DFT results

PET-OMat-S (machine-learned potential) gives Cr3MoO12 (I4mm) a cell volume (32 atoms) of 488.5 Å³. PBEsol predicts that hexagonal tungsten mononitride (P63/mmc, #194) has a cell volume (4 atoms) of 39.87 Å³ and a volume per atom of 9.969 Å³. PBEsol gives La3AgN3 (P4/mmm) a cell volume (7 atoms) of 126.2 Å³. r²SCAN predicts that rhombohedral GaScO3 (R32, #155) has a cell volume (hexagonal axes, 30 atoms) of 320.0 Å³. PBEsol gives orthorhombic MgGeAsP (I212121, #24) a cell volume (16 atoms) of 371.5 Å³ and a volume per atom of 23.22 Å³. r²SCAN gives TiCuSiTe (P4/nmm) a cell volume of 137.8 Å³ and a number of formula units Z of 2. r²SCAN predicts that hexagonal GaZn2Sr4Si5 (P-6m2, #187) has a cell volume (Z = 1) of 283.9 Å³. r²SCAN gives MgCN2 (R-3m) a cell volume (hexagonal axes) of 130.3 Å³ and a number of formula units Z of 3. PET-MAD-S 1.6 (machine-learned potential) gives trigonal BeMgSe2 (P3m1, #156) a cell volume of 86.58 Å³ and a number of formula units Z of 1. HSE06 gives trigonal Bi2Na3Cs3 (P3m1, #156) a cell volume (8 atoms) of 370.0 Å³ and a volume per atom of 46.25 Å³. r²SCAN predicts that orthorhombic lanthanum oxysulfide (Pnnm, #58) has a cell volume (Z = 2) of 198.9 Å³. TM predicts that Sr2NbO4 (I4/mmm) has a cell volume of 204.9 Å³ and a number of atoms in the cell of 14. rigid-ion Morse (force field) gives monoclinic Al3ScO6 (Cm, #8) a cell volume of 196.4 Å³, a number of formula units Z of 2 and a volume per atom of 9.822 Å³. r²SCAN gives hexagonal AuLuSi (P-6m2, #187) a cell volume of 175.0 Å³, a number of atoms in the cell of 9 and a volume per atom of 19.44 Å³. MS0 predicts that triclinic AgCuSrGeS3Se (P1, #1) has a cell volume of 180.2 Å³ and a number of atoms in the cell of 8. r²SCAN predicts that CaRhN (P4/mmm) has a cell volume (3 atoms) of 48.26 Å³ and a volume per atom of 16.09 Å³.